crystal  symmetry  functional  result
BaAu6Zn12  R-3m  DFT (r2SCAN)  energy above hull 45 meV/atom; cohesive energy 2.39 eV/atom; states at Fermi level 0.27 per eV per atom; unenhanced Sommerfeld coefficient 12.2 mJ/(mol K²); density 10.17 g/cm³; formation energy with spin-orbit coupling -0.288 eV/atom
ScAuZn4  P6/mmm  DFT (r2SCAN)  energy above hull 40 meV/atom; cohesive energy 2.57 eV/atom; states at Fermi level 0.26 per eV per atom; unenhanced Sommerfeld coefficient 3.60 mJ/(mol K²); density 8.80 g/cm³; formation energy with spin-orbit coupling -0.351 eV/atom
WPt14Cu  P4/mmm  DFT (r2SCAN)  energy above hull 25 meV/atom; cohesive energy 5.84 eV/atom; states at Fermi level 1.09 per eV per atom; unenhanced Sommerfeld coefficient 41.3 mJ/(mol K²); density 20.5 g/cm³; formation energy with spin-orbit coupling -0.120 eV/atom
Pt6CuZn3  P2_1/m  DFT (r2SCAN)  energy above hull 63 meV/atom; cohesive energy 4.62 eV/atom; states at Fermi level 0.54 per eV per atom; unenhanced Sommerfeld coefficient 12.6 mJ/(mol K²); density 16.55 g/cm³; formation energy with spin-orbit coupling -0.354 eV/atom
Ce2CI2  R-3m  r2SCAN+rVV10  energy above hull 114 meV/atom; cohesive energy 4.92 eV/atom; states at Fermi level 0.72 per eV per atom; unenhanced Sommerfeld coefficient 8.45 mJ/(mol K²); density 6.16 g/cm³; formation energy with spin-orbit coupling -0.994 eV/atom
Mg3RhIn4  I4/mmm  DFT (r2SCAN)  energy above hull 97 meV/atom; cohesive energy 2.71 eV/atom; states at Fermi level 0.37 per eV per atom; unenhanced Sommerfeld coefficient 6.96 mJ/(mol K²); density 6.48 g/cm³
Mn5Al8  I-43m  DFT (r2SCAN)  energy above hull 11 meV/atom; cohesive energy 3.73 eV/atom; states at Fermi level 0.35 per eV per atom; unenhanced Sommerfeld coefficient 10.9 mJ/(mol K²); density 4.41 g/cm³
Sc7S  Cmcm  DFT (r2SCAN)  energy above hull 58 meV/atom; cohesive energy 4.37 eV/atom; states at Fermi level 0.75 per eV per atom; unenhanced Sommerfeld coefficient 14.08 mJ/(mol K²); density 3.20 g/cm³
La4MgMn3O12  P-1  r2SCAN+U  energy above hull 2 meV/atom; states at Fermi level 0.07 per eV per atom; unenhanced Sommerfeld coefficient 3.2 mJ/(mol K²); density 6.52 g/cm³
AgGaSn2  P4/mmm  DFT (r2SCAN)  energy above hull 190 meV/atom; cohesive energy 2.87 eV/atom; states at Fermi level 0.36 per eV per atom; unenhanced Sommerfeld coefficient 3.36 mJ/(mol K²); density 7.72 g/cm³; formation energy with spin-orbit coupling 0.189 eV/atom
Cu4Ge  Imma  DFT (r2SCAN)  energy above hull 63 meV/atom; cohesive energy 3.83 eV/atom; states at Fermi level 0.29 per eV per atom; unenhanced Sommerfeld coefficient 3.35 mJ/(mol K²); density 8.82 g/cm³
SrAg10Ga2  Fmmm  DFT (r2SCAN)  energy above hull 44 meV/atom; cohesive energy 2.88 eV/atom; states at Fermi level 0.29 per eV per atom; unenhanced Sommerfeld coefficient 8.8 mJ/(mol K²); density 8.86 g/cm³
SrMgPd2Ga  I-4m2  DFT (r2SCAN)  energy above hull 65 meV/atom; cohesive energy 3.56 eV/atom; states at Fermi level 0.43 per eV per atom; unenhanced Sommerfeld coefficient 5.10 mJ/(mol K²); density 6.27 g/cm³
La11Pt4Ga9  Cmmm  DFT (r2SCAN)  energy above hull 65 meV/atom; cohesive energy 4.66 eV/atom; states at Fermi level 0.54 per eV per atom; unenhanced Sommerfeld coefficient 30.5 mJ/(mol K²); density 8.02 g/cm³; formation energy with spin-orbit coupling -0.842 eV/atom
Nb2Pd8Ge  Immm  DFT (r2SCAN)  energy above hull 78 meV/atom; cohesive energy 4.89 eV/atom; states at Fermi level 0.42 per eV per atom; unenhanced Sommerfeld coefficient 10.8 mJ/(mol K²); density 10.68 g/cm³
SrIrPt  Imma  DFT (r2SCAN)  energy above hull 23 meV/atom; cohesive energy 5.51 eV/atom; states at Fermi level 0.50 per eV per atom; unenhanced Sommerfeld coefficient 3.51 mJ/(mol K²); density 13.56 g/cm³; formation energy with spin-orbit coupling -0.622 eV/atom
BaSrRhAs  Amm2  r2SCAN+rVV10  energy above hull 97 meV/atom; cohesive energy 4.11 eV/atom; states at Fermi level 0.09 per eV per atom; unenhanced Sommerfeld coefficient 0.88 mJ/(mol K²); density 6.01 g/cm³
RuPt4  I4/m  DFT (r2SCAN)  energy above hull 21 meV/atom; cohesive energy 5.80 eV/atom; states at Fermi level 1.23 per eV per atom; unenhanced Sommerfeld coefficient 14.45 mJ/(mol K²); density 19.62 g/cm³; formation energy with spin-orbit coupling 0.008 eV/atom
ScMgZnAl  F-43m  DFT (r2SCAN)  energy above hull 100 meV/atom; cohesive energy 2.97 eV/atom; states at Fermi level 0.25 per eV per atom; unenhanced Sommerfeld coefficient 2.36 mJ/(mol K²); density 3.67 g/cm³
V3Ir2Ga3  P-62m  DFT (r2SCAN)  energy above hull 89 meV/atom; cohesive energy 5.01 eV/atom; states at Fermi level 0.59 per eV per atom; unenhanced Sommerfeld coefficient 11.12 mJ/(mol K²); density 10.61 g/cm³; formation energy with spin-orbit coupling -0.413 eV/atom
Sc11Ir4  Fm-3m  DFT (r2SCAN)  energy above hull 0.0 meV/atom; cohesive energy 5.60 eV/atom; states at Fermi level 0.85 per eV per atom; unenhanced Sommerfeld coefficient 30.1 mJ/(mol K²); density 7.05 g/cm³; formation energy with spin-orbit coupling -0.745 eV/atom
Ca2Pd4Ga3Al  P-4m2  DFT (r2SCAN)  energy above hull 25 meV/atom; cohesive energy 4.05 eV/atom; states at Fermi level 0.49 per eV per atom; unenhanced Sommerfeld coefficient 11.7 mJ/(mol K²); density 6.62 g/cm³
CaAuGa3  I4mm  DFT (r2SCAN)  energy above hull 0.0 meV/atom; cohesive energy 3.36 eV/atom; states at Fermi level 0.33 per eV per atom; unenhanced Sommerfeld coefficient 3.90 mJ/(mol K²); density 7.49 g/cm³; formation energy with spin-orbit coupling -0.569 eV/atom
Tl2MnUTe4  P2/m  r2SCAN+rVV10  energy above hull 27 meV/atom; cohesive energy 3.66 eV/atom; states at Fermi level 0.23 per eV per atom; unenhanced Sommerfeld coefficient 4.40 mJ/(mol K²); density 7.75 g/cm³; formation energy with spin-orbit coupling -0.608 eV/atom